Simulation summary

Bi4CaO9 [P2/c, No. 13]
functional: GW (G₀W₀@r2SCAN)
calculated minimum direct band gap: 2.59 eV
quasiparticle weight at the valence band maximum: 0.74
QP weight at the CBM: 0.77
calculated band gap in the presence of spin-orbit coupling: 2.32 eV
calculated spin-orbit-corrected direct band-gap energy: 2.57 eV